First-principles data

Fe14CoNi [Cmmm]; r²SCAN; plasma frequency 5.89 eV; rms Fermi velocity 5.38 ×10⁵ m/s; resistivity times mean free path 10.2 ×10⁻¹⁶ Ω m²; lowest plasma frequency 5.75 eV; highest plasma frequency 5.97 eV; resistivity times mean free path along best axis 8.92 ×10⁻¹⁶ Ω m²